Computed values

amorphous Nd0.6Ca0.4O1.3 on monolayer MoS2 by r2SCAN (remark: a learned potential made the glass; this method failed its lab check) → density ρ of the insulating film 5.131 g cm⁻³, relative permittivity of the insulating film at optical frequencies 3.711
a-B0.9Si0.1O0.34N0.8 in contact with 4H-SiC by r2SCAN (remark: a learned potential made the glass) → density ρ of the insulating film 1.848 g cm⁻³, relative permittivity of the insulating film at optical frequencies 2.858
a-Mg0.8Zr0.2O1.2 in contact with GaN by r2SCAN (remark: a learned potential made the glass) → density ρ of the insulating film 3.57 g cm⁻³, relative permittivity of the insulating film at optical frequencies 3.26
a-Ta0.8Ba0.2O2.2 in contact with SiGe3 by r2SCAN (remark: a learned potential made the glass; this method failed its lab check) → density ρ of the insulating film 6.720 g cm⁻³, relative permittivity of the insulating film at optical frequencies 3.688